First-principles data

| compound | space group | functional | theoretical band gap [eV] |
|---|---|---|---|
| Zn2SiSe4 | I-4, tetragonal | HSE06 | 2.82 |